First-principles data

When BaPd3Ge (Imma) is calculated with r²SCAN, the volume per atom is 21.8 Å3/atom.
When monoclinic CoCuMnTe<sub>3</sub> (P2<sub>1</sub>/m) is calculated with r²SCAN+rVV10, the volume per atom is 23.7 Å3/atom.
We ran LDA on Fe2Co2Al (R-3m) and found that its formation energy is -0.24 eV atom⁻¹.
When rhombohedral Br<sub>6</sub>HgIn<sub>2</sub>Zr (R3) is calculated with r²SCAN+rVV10, the minimum Zr–Br interatomic distance is 2.61 Å, the minimum In–Br interatomic distance is 3.18 Å and the minimum Hg–In interatomic distance is 3.29 Å.
When tetragonal Ca<sub>2</sub>MgPd<sub>5</sub>Zn<sub>2</sub> (P4/mbm) is calculated with r²SCAN, the volume per atom is 17.6 Å3/atom.
When rhombohedral Co<sub>5</sub>Ga<sub>4</sub>Mn (R-3m) (double counting: fixed, bands: r2scan, kelvin: 600) is calculated with r²SCAN+DMFT at 600 K with a fixed double counting (remark: sensitive to the assumed scattering), the DMFT power factor in the paramagnetic state at 600 K is 1.2 μW/(cm K²).
We ran r²SCAN+rVV10 on Cd(NH3)2Br2 (C2/m) and found that its minimum N–H interatomic distance is 1.02 Å, its minimum Cd–N interatomic distance is 2.26 Å and its minimum H–Br interatomic distance is 2.62 Å.
When indium nitride (InN) is calculated with HSE06 + spin-orbit coupling, the intrinsic S<sub>aa</sub>(600 K) is -465 uV/K, the intrinsic S<sub>aa</sub>(900 K) is -296 uV/K, the intrinsic Seebeck coefficient along the c axis at 600 K is -475 uV/K and the intrinsic Seebeck coefficient along the c axis at 900 K is -304 uV/K.
When triclinic C<sub>3</sub>H<sub>5</sub>NS<sub>2</sub> (P-1) is calculated with HSE06+BSE, the binding energy of the first direct exciton is 1.652 eV and the optical gap (lowest bright exciton) is 3.138 eV.
When a (100)-oriented orthorhombic Al<sub>4</sub>AsInP<sub>4</sub> surface (Imm2) (7.9 Å thin film) is calculated with HSE, the calculated smallest valence-to-conduction band gap at the same k-point is 2.285 eV.
When C14H16MnN2O6 (P21/c) is calculated with r²SCAN+rVV10, the energy above the convex hull is 150 meV per atom, the atomisation energy per atom is 4.94 eV atom⁻¹ and the density is 1.69 g/cm³.
When hexagonal Fr<sub>5</sub>N<sub>3</sub>Pt<sub>3</sub> (P-62m) is calculated with r²SCAN+rVV10, the width of the photon-energy range with hyperbolic dispersion is 2.78 eV and the mean imaginary part of the interband dielectric function from 800 to 2500 nm is 1.2.
We ran MACE-MPA-0 (machine-learned potential) on rhombohedral AgBr<sub>6</sub>LiPb<sub>2</sub> (R3) (remark: without LO-TO splitting) and found that its highest-frequency Γ mode without LO–TO splitting is 182 1/cm.
When Cr substituting for Sn in tetragonal As<sub>4</sub>Ga<sub>2</sub>MgSn (I-42m) (at the allowed chemical potentials that minimize its formation energy) is calculated with r²SCAN+rVV10 with HSE06 band edges (remark: further charges may be stable), the formation energy with the Fermi level at midgap is 1.64 eV.
We ran r²SCAN+rVV10 on NaBaAs2 (Pnma) and found that its Ba NQCC (absolute value) is 37.1 MHz and its highest zero-field quadrupole resonance frequency of the Ba nuclei is 20.4 MHz.
We ran r²SCAN on V2CoIrSi2 (Pm) and found that its bulk modulus B is 211 GPa.
We ran r²SCAN on monoclinic Ca<sub>3</sub>Pt<sub>2</sub>Si<sub>4</sub> (C2/m) and found that its (ρλ)_max (worst transport axis) is 36.5 ×10⁻¹⁶ Ω m².
We ran r²SCAN + spin-orbit coupling on holes in SnTaNbO6 (Cm) and found that its peak τ-scaled power factor σS²/τ at 300 K is 14 ×10¹⁰ W/(m K² s), its peak τ-scaled power factor σS²/τ at 600 K is 26 ×10¹⁰ W/(m K² s) and its peak τ-scaled power factor σS²/τ at 900 K is 34 ×10¹⁰ W/(m K² s).
We ran r²SCAN+rVV10 on orthorhombic Cl<sub>2</sub>F<sub>2</sub>Pu (Cmmm) and found that its depth of the other spin channel's band edge below the valence band maximum is 1.03 eV and its width of the fully spin-polarized energy window above the CBM is 1.16 eV.
We ran r²SCAN on tetragonal Ga<sub>4</sub>La<sub>2</sub>MgPd<sub>3</sub> (P-4m2) and found that its Im ε<sub>inter</sub> at ħω = 3 eV is 7.6 and its Im ε<sub>inter</sub> at ħω = 5 eV is 6.3.
When Ag<sub>3</sub>Sb/AlGaN<sub>2</sub>(000-1) is calculated with r²SCAN, the interface energy is 1.91 J/m².
When tetragonal As<sub>4</sub>CoLa<sub>2</sub>Pt<sub>3</sub> (P-4m2) is calculated with r²SCAN + spin-orbit coupling, the spin contribution to the magnetization is 0.09 T.
We ran HSE03 on rhombohedral GeSb<sub>2</sub>Se<sub>4</sub> (R3m) and found that its calculated E<sub>gap</sub> is 0.31 eV.
We ran HSE06 + spin-orbit coupling on CuAlTe2 (Pm) and found that its intrinsic S at T = 600 K (DOS scattering model) is 183 uV/K.